Computed values

niobium(III) nitride(101) (I4_1md, tetragonal), terminated by N over Nb, from the bulk band edges by DFT-r2SCAN -> valence band maximum below the vacuum level 4.62 eV
Hg2MgS2Se (Cmc2_1, orthorhombic) by SOGGA11 -> harmonic average of the effective mass of holes over crystal directions 0.510 m_e
Xe (P63/mmc), at 8 GPa by HSE06+D3 -> calculated VBM–CBM gap 7.46 eV [observed: Xe (solid, Fm-3m) at ambient pressure: band gap 9.32 eV (4.2 K, exciton absorption series limit)]
La2HfPt3Ge4 (P-4m2) by DFT-r2SCAN -> electric field gradient (EFG) V_zz at lanthanum nuclei 4.72 ×10²¹ V/m², quadrupole asymmetry parameter for lanthanum 0.66, absolute value of the nuclear quadrupole coupling constant of lanthanum 23.5 MHz, La NQR frequency ν_NQR (highest line) 4.80 MHz, quadrupole asymmetry parameter for hafnium 0.00
BCaSi (P-6m2, hexagonal) by DFT-r2SCAN -> unscreened plasma energy of the conduction electrons 4.73 eV, unscreened plasma energy (minimum over polarisation directions) 4.16 eV, lowest bulk plasmon energy 15.74 eV, interband threshold energy E_ib 1.04 eV, solar energy absorption of an opaque layer 59 %, fraction of daylight transmitted by a 10-nm-thick film 63 %
Ag2GeK2Se4 (Fddd, orthorhombic) by DFT-HSE06 -> calculated VBM–CBM gap 2.03 eV [observed: Ag2GeK2Se4 (orthorhombic): band gap 2.0 eV]
cuspidine-type Ga2O9Pr4, N at the O position, 4e (0.07, 0.75, 0.89) by DFT-HSE06 (remark: 4f levels left out) -> trap level E_t − E_v (3+/2+) 1.20 eV, trap depth E_c − E_t (3+/2+) 3.95 eV, trap level E_t − E_v (0/−) 2.00 eV, trap depth E_c − E_t (0/−) 3.15 eV
verbeekite (palladium diselenide), valence-band holes by r2SCAN + SOC (remark: The undoped crystal's own electrons and holes change the coefficient by 10 μV/K or more up to 10¹⁹ per cm³ at 300 K, up to 10²⁰ at 600 K and up to 10²¹ at 900 K, and the second set's often at heavier doping and lower temperature too. Those values, of which some even have their sign reversed, hang on the gap, and on giving electrons and holes the same relaxation time. r2SCAN usually makes a gap too narrow. HSE06 gives these bands a gap of 0.71 eV) -> thermopower at 300 K for a doping level of 1e+18 cm⁻³ -121 μV K⁻¹, thermopower at 300 K for a doping level of 1e+19 cm⁻³ 256 μV K⁻¹, thermopower at 300 K for a doping level of 1e+20 cm⁻³ 230 μV K⁻¹, thermopower at 300 K for a doping level of 1e+21 cm⁻³ 99 μV K⁻¹
cubic potassium chlorostannate (Fm-3m, cubic) by r2SCAN+rVV10 -> energy offset between the first and second valence bands 0.00 eV
Ru2NiPtO8 (Immm), on the lattice of Ru2PdPtO8 by DFT-PBEsol -> lowest zone-center optical phonon frequency (negative if imaginary) 160.4 1/cm
Rb3Y2US6 (C2/m) by r2SCAN+rVV10 -> conduction-band effective mass 0.46 m_e
CoNaO6SmW (P2_1, monoclinic), at a temperature of 600 K by r2SCAN+U -> frequency at 50% cumulative lattice thermal conductivity 50 1/cm, frequency at 90% cumulative lattice thermal conductivity 171 1/cm
ordered In0.25Ga0.75As0.75Sb0.25 (R3m, rhombohedral), Si at the Ga position (site 1 of 3), 1 of 12 replaced by DFT (LDA) -> density of states N(E) averaged over approximately E_F ± 0.4 eV 0.162 states/eV per atom
Ca2NNbO3 (Cmc2_1, orthorhombic) by DFT-r2SCAN -> maximum longitudinal piezoelectric stress coefficient 2.12 C/m², largest longitudinal piezoelectric charge coefficient 18.9 pC/N, largest shear piezoelectric modulus d 28.8 pC/N, absolute hydrostatic piezoelectric constant d_h 12.7 pC/N, effective g_33 along the optimum direction 88.4 mV m/N, (k_t²)_max 13.5 %
SrCuSbTe3 (P21/m) by r2SCAN + SOC (remark: The undoped crystal's own electrons and holes change the coefficient by 10 μV/K or more up to 10¹⁹ per cm³ at 600 K and up to 10²⁰ at 900 K, and the second set's often at heavier doping and lower temperature too. Those values, of which some even have their sign reversed, hang on the gap, and on giving electrons and holes the same relaxation time. r2SCAN usually makes a gap too narrow. HSE06 gives these bands a gap of 0.89 eV) -> n_i at 300 K 5.9e+15 per cm³, n_i at 600 K 1.2e+18 per cm³, n_i at 900 K 9.2e+18 per cm³
layered perovskite La2Li2O10Ti3, mobile electrons by r2SCAN + SOC -> thermopower at 600 K for a doping level of 1e+18 cm⁻³ -543 μV K⁻¹, thermopower at 600 K for a doping level of 1e+19 cm⁻³ -345 μV K⁻¹, thermopower at 600 K for a doping level of 1e+20 cm⁻³ -152 μV K⁻¹, thermopower at 600 K for a doping level of 1e+21 cm⁻³ -64 μV K⁻¹
CoMn4Ni3 (Im-3m, cubic) by DFT (LDA) -> density of states N(E) averaged over approximately E_F ± 0.4 eV 0.913 states/eV per atom, electron spin polarization in an energy window around E_F 0.80 %, largest local magnetic moment (spin contribution) 3.254 Bohr magnetons
As4Sr3 (Fdd2, orthorhombic), at a temperature of 300 K by r2SCAN+rVV10 -> frequency at 50% cumulative lattice thermal conductivity 37 1/cm, frequency at 90% cumulative lattice thermal conductivity 84 1/cm
Co3Al2Si (P4/mmm), Ga substituting for Al, 1 in 8 by DFT-HSE06 (remark: doubtful: it includes the strain energy of another functional's geometry) -> ΔE_sub 0.70 eV
Ba2CaI2O2 (I4/mmm, tetragonal) by DFT-HSE06 -> calculated smallest direct gap 4.49 eV, calculated electronic band gap E_g with SOC included 4.27 eV, calculated minimum direct band gap with spin-orbit coupling 4.45 eV
Cs8O3Cl2 (C2/m) by r2SCAN+rVV10 -> number of electrons in occupied 5p states per Cs atom 5.9, centroid of the occupied Cs 5p PDOS (E_VBM = 0) -8.64 eV, number of electrons in occupied 2p states per O atom 5.4, centroid of the occupied O 2p PDOS (E_VBM = 0) -0.28 eV, number of electrons in occupied 3p states per Cl atom 5.8, centroid of the occupied Cl 3p PDOS (E_VBM = 0) -3.55 eV
BaLaNO (Pmc2_1, orthorhombic) by r2SCAN shifted to the HSE06 gap -> calculated E_onset − E_g 0.39 eV, direct absorption edge (α = 10 μm⁻¹) 3.22 eV, absorption coefficient at 589 nm from direct transitions 0.00 per μm, ideal solar cell efficiency η (thickness L = 0.5 μm, direct absorption) 10.3 %
In(101) on Ta-ended Ta2B(001) (CuAl2 structure) by r2SCAN+rVV10 -> work of separation 2.57 J/m², metal–substrate work of adhesion W_a (not exceeding 2σ_metal) 1.03 J/m², contact angle 0 degrees, interfacial separation 2.42 Å
Al4La2MgPt3 (P-4m2, tetragonal) by DFT-r2SCAN (remark: metallic, and in good metals electrons carry most of the heat) -> B/G ratio 3.45, longitudinal acoustic velocity 4.23 km/s, speed of sound (transverse waves) 1.93 km/s, average sound speed v_avg 2.18 km/s, T_D 238 K, minimum lattice thermal conductivity 0.61 W/(m·K)
BaCa2O3 (P-3m1, trigonal), temperature: 300, grain: 1 by Boltzmann equation in r2SCAN -> Tr(κ_L)/3 at 300 K from DFT (r2SCAN) and the Boltzmann transport equation 3.96 W/(m·K), 300 K lattice thermal conductivity (LTC) in the lowest-κ direction from r2SCAN Boltzmann transport calculations 3.24 W/(m·K), ratio of largest to smallest principal lattice thermal conductivity at 300 K from the phonon Boltzmann equation at the r²SCAN level 1.34, ⟨Γ/ω⟩ (phonon BTE, r2SCAN, 300 K) 3.49 %, relative coherence contribution to the lattice thermal conductivity at 300 K (BTE, r2SCAN) 7.43 %, orientationally averaged lattice thermal conductivity κ_lat for 1 nm grains at 300 K from the Boltzmann transport equation with r2SCAN 0.977 W/(m·K)
BiLa6Sn (P4/mmm, tetragonal) by DFT-r2SCAN -> electric field gradient (EFG) V_zz at tin nuclei -0.22 ×10²¹ V/m², quadrupole asymmetry parameter for tin 0.00, electric field gradient (EFG) V_zz at bismuth nuclei -0.62 ×10²¹ V/m², quadrupole asymmetry parameter for bismuth 0.00, absolute value of the nuclear quadrupole coupling constant of bismuth 6.35 MHz, Bi NQR frequency ν_NQR (highest line) 1.06 MHz
As2BeZn (Pca2_1, orthorhombic) by HSEsol -> calculated VBM–CBM gap 0.84 eV
ordered MgTe0.25Se0.75(010) (Pmn2_1, orthorhombic) by r2SCAN+rVV10 -> surface energy 0.53 J/m²
I8Pu2RbSr (P2/m, monoclinic) by r2SCAN+U -> shortest Pu–I bond length 3.16 Å, shortest Sr–I bond length 3.26 Å, shortest Rb–I bond length 3.54 Å
YbMnCoGe2 (I-4m2) by DFT-r2SCAN -> mean atomic volume 16.7 Å³/atom
As2LaRh2 (C2/m, monoclinic) by DFT-r2SCAN -> unscreened plasma energy of the conduction electrons 3.82 eV, unscreened plasma energy (minimum over polarisation directions) 3.41 eV, lowest bulk plasmon energy 12.88 eV, solar energy absorption of an opaque layer 50 %, fraction of daylight transmitted by a 10-nm-thick film 32 %, hyperbolic window width 0.00 eV
AlSiZr2 (P2_1/m, monoclinic) by DFT-r2SCAN -> real part of the dielectric function at 633 nm 4.8, ε_2 at 633 nm 18